Formula	Space group	Case	Theory	Remark	Result
wakefieldite (yttrium vanadate)	-	Zr dopant on an Y site (Zr_Y)	r²SCAN with HSE06 band edges	further charges may be stable	zero-phonon line energy E_ZPL for capture of a hole by the defect with charge 0 3.63 eV; Franck–Condon relaxation energy on hole trapping by the 0 charge state 1.01 eV; mean phonon energy ħω for hole capture at q = 0 76 meV; lower limit of the Huang-Rhys parameter for hole capture at q = 0 13.3; classical barrier ΔEb for non-radiative hole capture in the 0 charge state 1.69 eV; PL band maximum ħω_max for radiative capture of a VBM hole in charge state 0 2.62 eV
Na6CdCl8	Fm-3m, no. 225	Mg dopant on a Na site (Mg_Na)	r²SCAN with HSE06 band edges	further charges may be stable	zero-phonon line energy E_ZPL for capture of a hole by the defect with charge 0 4.02 eV; Franck–Condon relaxation energy on hole trapping by the 0 charge state 1.65 eV; mean phonon energy ħω for hole capture at q = 0 21 meV; lower limit of the Huang-Rhys parameter for hole capture at q = 0 79.0; classical barrier ΔEb for non-radiative hole capture in the 0 charge state 0.85 eV; PL band maximum ħω_max for radiative capture of a VBM hole in charge state 0 2.37 eV
Li2PdO2 (lithium palladium oxide)	Immm	Tm dopant on a Pd site	r²SCAN with HSE06 band edges	further charges may be stable	zero-phonon line energy E_ZPL for capture of a hole by the defect with charge 0 2.11 eV; Franck–Condon relaxation energy on hole trapping by the 0 charge state 0.82 eV; mean phonon energy ħω for hole capture at q = 0 61 meV; classical barrier ΔEb for non-radiative hole capture in the 0 charge state 0.51 eV; PL band maximum ħω_max for radiative capture of a VBM hole in charge state 0 1.29 eV; free-to-bound emission linewidth at 300 K (hole capture in charge state 0) 0.58 eV
Mg2TiO4 (dimagnesium titanate)	P4122, no. 91	Al dopant on a Mg site (Al_Mg), on the 4a site, fractional coordinates 0, 0.25, 0	r²SCAN with HSE06 band edges	further charges may be stable	zero-phonon line energy E_ZPL for capture of a hole by the defect with charge 0 4.01 eV; Franck–Condon relaxation energy on hole trapping by the 0 charge state 0.99 eV; mean phonon energy ħω for hole capture at q = 0 75 meV; lower limit of the Huang-Rhys parameter for hole capture at q = 0 13.2; classical barrier ΔEb for non-radiative hole capture in the 0 charge state 2.30 eV; PL band maximum ħω_max for radiative capture of a VBM hole in charge state 0 3.02 eV
TiGeO4	P21/c, no. 14	Al dopant on a Ti site (Al_Ti)	r²SCAN with HSE06 band edges	further charges may be stable	zero-phonon transition energy for electron capture by the q = 0 defect 2.81 eV; Franck–Condon relaxation energy on electron trapping by the 0 charge state 0.97 eV; mean phonon energy ħω for electron capture at q = 0 63 meV; lower bound on the electron–phonon coupling strength (Huang–Rhys S) for electron capture at defect charge 0 15.2; configuration-coordinate crossing-point barrier for electron capture by the 0 charge state 0.88 eV; emission peak energy for radiative electron capture in charge state 0 1.85 eV
LiAg2PS4	I-42m, no. 121	S vacancy (V_S)	r²SCAN with HSE06 band edges	-	zero-phonon transition energy for electron capture by the q = +1 defect 2.19 eV; Franck–Condon relaxation energy on electron trapping by the +1 charge state 0.66 eV; mean phonon energy ħω for electron capture at q = +1 41 meV; lower bound on the electron–phonon coupling strength (Huang–Rhys S) for electron capture at defect charge +1 16.1; configuration-coordinate crossing-point barrier for electron capture by the +1 charge state 0.88 eV; emission peak energy for radiative electron capture in charge state +1 1.53 eV
Zn2GeSiP4	I-4	Ge on Zn's site, site 2a at 0 0 0	r²SCAN with HSE06 band edges	further charges may be stable	zero-phonon line energy E_ZPL for capture of a hole by the defect with charge +1 1.19 eV; Franck–Condon relaxation energy on hole trapping by the +1 charge state 0.24 eV; mean phonon energy ħω for hole capture at q = +1 38 meV; lower limit of the Huang-Rhys parameter for hole capture at q = +1 6.3; classical barrier ΔEb for non-radiative hole capture in the +1 charge state 0.94 eV; PL band maximum ħω_max for radiative capture of a VBM hole in charge state +1 0.95 eV
low-temperature germanium disulphide	Fdd2, no. 43	Al dopant on a Ge site (Al_Ge), on the 8a site, fractional coordinates 0, 0, 0	r²SCAN+rVV10 with HSE06 band edges	-	zero-phonon transition energy for electron capture by the q = 0 defect 2.44 eV; Franck–Condon relaxation energy on electron trapping by the 0 charge state 0.76 eV; mean phonon energy ħω for electron capture at q = 0 31 meV; lower bound on the electron–phonon coupling strength (Huang–Rhys S) for electron capture at defect charge 0 24.8; configuration-coordinate crossing-point barrier for electron capture by the 0 charge state 0.92 eV; emission peak energy for radiative electron capture in charge state 0 1.67 eV
CsAgHfTe3	P21/m, no. 11	antisite Hf on the Ag sublattice (Hf_Ag)	r²SCAN+rVV10 with HSE06 band edges	-	zero-phonon transition energy for electron capture by the q = +2 defect 0.60 eV; Franck–Condon relaxation energy on electron trapping by the +2 charge state 0.34 eV; mean phonon energy ħω for electron capture at q = +2 10 meV; lower bound on the electron–phonon coupling strength (Huang–Rhys S) for electron capture at defect charge +2 32.9; configuration-coordinate crossing-point barrier for electron capture by the +2 charge state 0.05 eV
Cd4ZnS5	R3m, no. 160	Li dopant on a Zn site (Li_Zn)	r²SCAN with HSE06 band edges	-	zero-phonon transition energy for electron capture by the q = 0 defect 1.84 eV; Franck–Condon relaxation energy on electron trapping by the 0 charge state 0.69 eV; mean phonon energy ħω for electron capture at q = 0 20 meV; lower bound on the electron–phonon coupling strength (Huang–Rhys S) for electron capture at defect charge 0 33.9; configuration-coordinate crossing-point barrier for electron capture by the 0 charge state 0.48 eV; emission peak energy for radiative electron capture in charge state 0 1.15 eV
YBiO4	P2/c, no. 13	N dopant on an O site (N_O), Wyckoff position 4g (0.25, 0.45, 0.98)	r²SCAN with HSE06 band edges	further charges may be stable	zero-phonon line energy E_ZPL for capture of a hole by the defect with charge -1 1.86 eV; Franck–Condon relaxation energy on hole trapping by the -1 charge state 0.47 eV; mean phonon energy ħω for hole capture at q = -1 43 meV; lower limit of the Huang-Rhys parameter for hole capture at q = -1 10.8; classical barrier ΔEb for non-radiative hole capture in the -1 charge state 1.05 eV; PL band maximum ħω_max for radiative capture of a VBM hole in charge state -1 1.40 eV
Cs3B6H12Se4Br	P63mc, no. 186	antisite Se on the B sublattice (Se_B), crystallographic site 6c, frac. coords. [0.23, 0.77, 0.37]	r²SCAN with HSE06 band edges	-	zero-phonon transition energy for electron capture by the q = 0 defect 3.23 eV; Franck–Condon relaxation energy on electron trapping by the 0 charge state 1.49 eV; emission peak energy for radiative electron capture in charge state 0 1.74 eV; PL band width W(300 K) for electron capture by the 0 state 0.76 eV